| Compound | Space group | Case | Functional | Remark | Result |
|---|---|---|---|---|---|
| tetragonal Rb2TlHoF6 | No. 87 | - | HSE06 | 4f levels left out | calculated band-gap energy 6.14 eV |
| cubic calcium telluride (100) grown on half-Heusler yttrium platinum antimonide (110) | - | - | r²SCAN+rVV10 | - | separation work 0.681 J m⁻²; d_min (film–substrate) 3.01 angstrom; interfacial dipole shift -0.106 eV |
| In0.125Al0.875N/gallium nitride heterostructure grown on GaN(10−10) | - | - | HSE06 + SOC | - | CBM of GaN relative to In0.125Al0.875N -0.514 eV; calculated band gap Eg of In0.125Al0.875N 4.139 eV; calculated band gap Eg of GaN 3.222 eV |
| monoclinic CrSnO4 | No. 14 | 600 K | r²SCAN+U | - | phonon thermal conductivity 7.2 W/(m·K); lattice thermal conductivity κ_pure of isotopically pure material 7.3 W/(m·K); phonon thermal conductivity κph in grains of size 100 nm 5.4 W/(m·K); lattice thermal diffusivity 2.1 mm²/s; CV/V 3.53 MJ/(m³ K); anharmonic phonon linewidth as a percentage of phonon frequency (weighted by heat capacity) 2.9 |
| double perovskite Ba2ScNbO6 | - | - | r2SCAN | - | lowest zone-centre optic mode frequency (negative when imaginary) 109.6 cm-1; mean electronic dielectric constant ε∞ 4.757; mean long-wavelength refractive index 2.181; extraordinary minus ordinary refractive index 0.000 |
| monoclinic Ca2Ru2C3 | No. 14 | - | r2SCAN | - | calculated band-gap energy 0.00 eV |
| YTiPt2 | P4/mmm | - | PET-OMAD-S (machine-learned potential) | - | compression modulus 144 GPa |
| tetragonal LaZn4 | No. 139 | - | r²SCAN+rVV10 | - | density ρ 6.97 g/cm3; E_coh 2.55 eV/atom; density of states at the Fermi energy 0.63 per eV per atom |
| trigonal Cs3H2I | No. 164 | - | r²SCAN+rVV10 | - | ΔE_hull 46 meV atom⁻¹; E_coh 2.16 eV/atom; density ρ 3.77 g/cm3; formation energy E_f calculated with spin–orbit coupling (SOC) -0.751 eV/atom |
| Ti4InC2Bi | P-6m2 | - | r2SCAN | - | Ti 3d PDOS per atom integrated over occupied states 2.8; DOS-weighted average of E − EF over occupied Ti 3d states -2.48 eV; In 5s PDOS per atom integrated over occupied states 1.2; DOS-weighted average of E − EF over occupied In 5s states -5.45 eV; In 5p PDOS per atom integrated over occupied states 2.3; DOS-weighted average of E − EF over occupied In 5p states -2.75 eV |
| monoclinic YBi3Mo4N12 | No. 5 | - | r2SCAN | - | energy at which optical absorption first reaches 10 per micrometre 2.082 eV; reflectivity R(λ = 589 nm) 35.55 %; refractive index at a wavelength of 589 nm 3.886; Im(ñ) at 589 nm 0.494; refractive index at a wavelength of 193 nm 2.073; Im(ñ) at 193 nm 2.087 |
| orthorhombic CsAlCl4 | No. 62 | - | HSE06 | - | electronic part of the relative permittivity (εel) 2.44; index of refraction 1.56; birefringence 0.007; below-gap reflectance 0.048; electronic polarizability 14.4 Å³ per formula unit |
| Y6RuAg5 | Cmmm | - | r2SCAN | - | Drude plasma energy ħΩ_p 4.11 eV; rms Fermi velocity ⟨v_F²⟩^(1/2) 4.58 ×10⁵ m/s; resistivity–mean free path product (ρλ) 14.2 ×10⁻¹⁶ Ω m²; ωp,min 3.69 eV; largest intraband plasma frequency 4.42 eV; ρ0λ along the best axis 12.7 ×10⁻¹⁶ Ω m² |
| rhombohedral LiPbNO | No. 160 | - | TASK | - | conduction-band effective mass 0.12 m_e |
| tetragonal HgThV2O8 | No. 119 | - | r2SCAN | - | energy separation ΔE to the next valence band 0.03 eV |
| SrZr(PO4)2 | P-1 | at 300 K | r2SCAN | - | κL ∥ a (within one 100 nm grain) 1.9 W/(m·K); lattice thermal conductivity along the b axis within a single 100 nm grain 1.4 W/(m·K); c-axis κph within one 100 nm crystallite 1.4 W/(m·K) |
| AgIBr | P-1 | - | r²SCAN+rVV10 | - | electron effective mass along an axis tilted 3 degrees from [11−1] 0.19 m_e; effective electron mass at 18° to the a direction 1.6 m_e; electron effective mass at 25° from the normal to the ac plane 2.0 m_e |
| zinc-blende beryllium telluride (110)/tetragonal InGaAs2(112) [zincblende (110)] heterojunction | - | - | r²SCAN+rVV10 | not checked against measurements | VBM of BeTe relative to InGaAs2 -0.34 eV; CBM of BeTe relative to InGaAs2 1.45 eV |
| MgNi5Sb | P4/mmm | - | r2SCAN | - | ⟨q_Bader⟩(Mg) 1.59 e; ⟨q_Bader⟩(Ni) -0.36 e; ⟨q_Bader⟩(Sb) 0.21 e |
| hexagonal Mg3Rh2PdIn3 | No. 189 | - | HSE06 | without LO-TO splitting | highest-frequency Γ mode without LO–TO splitting 298 cm-1 |
| Mg7Pd | R-3m | - | r2SCAN | - | elastic constant C11 99.4 GPa; elastic constant C12 34.2 GPa; elastic constant C13 15.0 GPa; elastic constant C33 125 GPa; elastic constant C44 21.3 GPa; elastic constant C14 -18.8 GPa |
| monoclinic Si3PH9 | No. 14 | - | r²SCAN+rVV10 | - | ΔE_hull 8 meV atom⁻¹; E_coh 3.02 eV/atom; density ρ 1.17 g/cm3 |
| cubic ordered Al0.25In0.75P | No. 215 | uniaxial strain ∥ [111]: -2% | PBEsol | - | strain energy Es 3.442 meV atom⁻¹; axial stress under uniaxial loading (tensile positive) -2.277 GPa |
| cubic TlSb | No. 216 | - | r²SCAN+rVV10 | - | density ρ 7.37 g/cm3; E_coh 2.44 eV/atom; density of states at the Fermi energy 0.07 per eV per atom |